{"compound": "MgGeAl2In2Te8", "space_group": "Cm, no. 8", "method": "MACE-MPA-0 (machine-learned potential)", "remark": "without LO-TO splitting", "ω_max(Γ) [cm⁻¹]": 256}
{"compound": "(0001)-oriented AgCSO3F3 surface", "space_group": "R-3, no. 148", "system": "terminated by 3 F over C, from the bulk band edges", "method": "hybrid DFT (HSE06)", "surface EA [eV]": 3.15}
{"compound": "Y2MnCoSi2", "space_group": "P-4m2, no. 115", "method": "DFT (r2SCAN)", "colour parameter L*": 73, "CIELAB a*": 1, "b*": 7, "colour coordinate C* (CIELAB)": 7}
{"compound": "Ba4Zn3F14", "space_group": "P-62m, no. 189", "method": "hybrid DFT (HSE06)", "calculated smallest direct band-gap energy Eg,dir [eV]": 7.46, "calculated E_gap with SO coupling [eV]": 7.41}
{"compound": "zinc-blende Si0.5Sn0.5", "system": "(111) biaxial strain, ε = -0.75%", "method": "PET-OMat-S (machine-learned potential)", "mean atomic volume [Å³/atom]": 27.7}
{"compound": "MgZnSeS", "space_group": "R3m, no. 160", "system": "evaluated at temperature T = 300 K", "method": "DFT (r2SCAN)", "κL [W/(m K)]": 17, "κ_lat without phonon-isotope scattering [W/(m K)]": 18, "phonon thermal conductivity for a grain size of 100 nm [W/(m K)]": 8.8, "lattice thermal diffusivity [mm²/s]": 10, "isochoric heat capacity per unit volume [MJ/(m³ K)]": 1.66, "heat-capacity-weighted anharmonic linewidth-to-frequency ratio in percent": 0.96}
{"compound": "Nb5Mo4Co", "space_group": "P4/mmm, no. 123", "method": "DFT (r2SCAN)", "N_4d(EF) of Nb in states/(eV·Nb atom)": 0.52, "N_4d(EF) of Mo in states/(eV·Mo atom)": 0.63, "N_3d(EF) of Co in states/(eV·Co atom)": 0.42}
{"compound": "Na4LaNp3Se8", "space_group": "R-3m, no. 166", "method": "hybrid DFT (HSE06)", "calculated band gap [eV]": 1.66}
{"compound": "YV6Ge6", "space_group": "Immm, no. 71", "method": "DFT (r2SCAN)", "imaginary part of the interband dielectric function at 3 eV": 15, "imaginary part of the interband dielectric function at 5 eV": 16}
{"compound": "RbAuSeS2", "space_group": "C2/c, no. 15", "method": "r2SCAN+D3(BJ)-ATM", "remark": "doubtful: it includes the strain energy of another functional's geometry", "formation energy per atom [eV/atom]": -0.59}
{"compound": "Pd3In2", "space_group": "I4/mmm, no. 139", "system": "at the lattice parameters of Pd3Al2", "method": "optB88-vdW", "calculated band gap [eV]": 0.00}
{"compound": "SiO2", "space_group": "P21/c, no. 14", "system": "(100) biaxial strain, ε = -1.5%", "method": "DFT (r2SCAN)", "remark": "doubtful: the cells may differ in a second way, such as a distortion that only some of them made, so their differences needn't come from the stated change", "average in-plane normal stress (+ tensile, − compressive) [GPa]": 0.134}
{"compound": "CaRuSn4", "space_group": "I4/mcm, no. 140", "method": "DFT (r2SCAN)", "calculated band gap [eV]": 0.00}
{"compound": "ScInS2", "space_group": "R-3m", "system": "S on In's site, in the growth that favours it most", "method": "r2SCAN with HSE06 band edges", "remark": "further charges may be stable", "defect formation energy ΔHD,q (q = +2, EF = EV) [eV]": 2.99, "defect formation energy ΔHD,q (q = +1, EF = EV) [eV]": 2.29}
{"compound": "YCuOSe", "space_group": "P4/nmm", "system": "Se vacancy", "method": "hybrid DFT (HSE06)", "remark": "further charges may be stable", "(+2/0) CTL above the VBM [eV]": 0.50, "(+2/0) CTL below the CBM [eV]": 1.93, "(0/-1) CTL above the VBM [eV]": 2.09, "(0/-1) CTL below the CBM [eV]": 0.34, "(-1/-2) CTL above the VBM [eV]": 2.20, "(-1/-2) CTL below the CBM [eV]": 0.23}
{"compound": "Pb(SH)Br", "space_group": "C2/m, no. 12", "method": "r2SCAN+rVV10", "energy above hull (E_hull) [meV/atom]": 7, "E_coh [eV/atom]": 3.12, "theoretical density [g/cm³]": 5.68, "heat of formation with spin-orbit effects included [eV/atom]": -0.559}